When nickel niobium oxide (NiNbO₄) (I4₁md) is calculated with r²SCAN+U, the ΔE_hull is 110 meV/atom and the density is 5.56 g/cc. We ran DFT-r2SCAN on silver niobium oxide (Ag₃NbO₄) (C2/c) and found that its ΔE_hull is 54 meV/atom, its cohesive energy (E_coh) is 4.61 eV per atom and its density is 6.47 g/cc. We ran DFT-r2SCAN on Li4SrAs2 (R-3m) and found that its ΔE_hull is 0.0 meV/atom, its cohesive energy (E_coh) is 2.98 eV per atom and its density is 3.28 g/cc. When BiISe₂Sn (P2₁/m) is calculated with r²SCAN+rVV10, the ΔE_hull is 89 meV/atom, the cohesive energy (E_coh) is 2.97 eV per atom, the density is 5.43 g/cc and the heat of formation with spin-orbit effects included is -0.335 eV per atom. We ran DFT-r2SCAN on Cs3Sn2(SO4)2Cl3 (C2/m) and found that its ΔE_hull is 46 meV/atom, its cohesive energy (E_coh) is 4.05 eV per atom, its density is 3.63 g/cc and its heat of formation with spin-orbit effects included is -1.766 eV per atom. When Cs2PbHgF6 (Fm-3m) is calculated with DFT-r2SCAN, the ΔE_hull is 3 meV/atom, the cohesive energy (E_coh) is 3.45 eV per atom, the density is 6.28 g/cc and the heat of formation with spin-orbit effects included is -2.412 eV per atom. We ran r²SCAN+rVV10 on Cs2U3Se8 (C2/m) and found that its ΔE_hull is 63 meV/atom, its cohesive energy (E_coh) is 4.60 eV per atom, its density is 5.43 g/cc and its heat of formation with spin-orbit effects included is -1.448 eV per atom. When Ag₂CdSe₂SiTe₂ (C2) is calculated with r²SCAN+rVV10, the ΔE_hull is 60 meV/atom, the cohesive energy (E_coh) is 3.15 eV per atom, the density is 5.73 g/cc and the heat of formation with spin-orbit effects included is -0.283 eV per atom. We ran r²SCAN+U+rVV10 on rubidium copper bromide (Rb₃Cu₂Br₇) (Ccce) and found that its ΔE_hull is 0.0 meV/atom and its density is 4.28 g/cc. When NaPr3Ge4O13 (P-1) is calculated with DFT-r2SCAN (remark: 4f levels left out), the ΔE_hull is 0.0 meV/atom and the density is 5.55 g/cc. We ran DFT-r2SCAN on Cu2InAlSe4 (I-42m) and found that its ΔE_hull is 5 meV/atom, its cohesive energy (E_coh) is 3.64 eV per atom and its density is 5.28 g/cc. When AgAsS2 (P21) is calculated with DFT-r2SCAN, the ΔE_hull is 30 meV/atom, the cohesive energy (E_coh) is 3.06 eV per atom and the density is 4.73 g/cc. Experiment gives AgAsS2 (smithite, C2/c) a density of 4.88 g/cm³.